Calculations on Ba$_2$TiNbSe$_6$ (No. 164) with PBEsol yield a unit-cell volume of 250.4 Å³, a number of formula units Z of 1 and a volume per atom of 25.04 Å³.
Calculations on CuCrTe$_2$ (No. 8) with r2SCAN (remark: not the ground state) yield a unit-cell volume of 190.6 Å³ and a number of atoms in the cell of 8.
Calculations on FeNiSn (No. 63) with r2SCAN yield a unit-cell volume of 173.8 Å³ and a number of atoms in the cell of 12.
With r2SCAN+rVV10, we obtain for Hf3N3SeCl (R-3m) a unit-cell volume (hexagonal axes, Z = 6) of 750.7 Å³ and a volume per atom of 15.64 Å³.
With LDA, we obtain for B27-TiB a unit-cell volume of 81.24 Å³ and a number of formula units Z of 4.
Calculations on Hf$_5$CoZn$_4$ (No. 123) with PBEsol yield a unit-cell volume (Z = 1) of 168.1 Å³.
Calculations on SrWO$_4$ (No. 180) with r2SCAN yield a unit-cell volume of 366.8 Å³ and a number of formula units Z of 3.
With SevenNet-l3i5 (machine-learned potential), we obtain for CaLa$_2$SnO$_6$ (No. 148) a unit-cell volume (hexagonal axes) of 450.3 Å³, a number of atoms in the cell of 30 and a volume per atom of 15.01 Å³.
Calculations on NiAs-type NiTe (P63/mmc) with PBEsol yield a unit-cell volume of 70.80 Å³ and a number of formula units Z of 2.
Calculations on Rb$_2$NiO$_2$ (No. 139) with r2SCAN+U yield a unit-cell volume of 225.9 Å³ and a number of formula units Z of 2.
Calculations on rock-salt ZrC (No. 225) with TM yield a unit-cell volume (Z = 4) of 103.3 Å³ and a volume per atom of 12.91 Å³.
With r2SCAN+rVV10, we obtain for C$_5$H$_6$BrClN$_4$ (No. 15) a unit-cell volume of 1476 Å³ and a number of atoms in the cell of 136.
Calculations on BaNbSbO$_6$ (No. 8) with optB86b-vdW yield a unit-cell volume (Z = 2) of 285.8 Å³.
With r2SCAN, we obtain for Ga$_2$AlPN$_2$ (No. 44) a unit-cell volume of 165.5 Å³ and a number of atoms in the cell of 12.
With r2SCAN, we obtain for RbK2NaMg6Sn2O12 (C2/m) a unit-cell volume of 564.5 Å³ and a number of atoms in the cell of 48.
Calculations on NaLiTa$_2$S$_4$ (No. 164) with r2SCAN yield a unit-cell volume of 133.0 Å³, a number of formula units Z of 1 and a volume per atom of 16.63 Å³.
Calculations on LaCo$_8$Br (No. 147) with r2SCAN yield a unit-cell volume of 328.0 Å³ and a number of formula units Z of 2.
Calculations on NiSnCl6 (R3) with LDA yield a unit-cell volume (hexagonal axes) of 525.4 Å³ and a number of formula units Z of 3.
Calculations on RbAuI4O12 (C2) with MACE-MPA-0 (machine-learned potential) yield a unit-cell volume of 662.1 Å³ and a number of formula units Z of 2.
With r2SCAN, we obtain for Bi$_3$ThO$_4$F$_5$ (No. 11) a unit-cell volume (26 atoms) of 397.0 Å³.
With HSE06, we obtain for BaMgIn$_3$ (No. 119) a unit-cell volume (Z = 2) of 296.0 Å³.
With r2SCAN, we obtain for AgZnF$_5$ (No. 2) a unit-cell volume of 190.0 Å³, a number of atoms in the cell of 14 and a volume per atom of 13.57 Å³.
With PET-OMat-S (machine-learned potential), we obtain for CsNaH$_2$ (No. 166) a unit-cell volume (hexagonal axes) of 273.4 Å³ and a number of formula units Z of 3.
With r2SCAN, we obtain for MgCu$_2$Si$_2$ (No. 139) a unit-cell volume of 148.6 Å³ and a number of atoms in the cell of 10.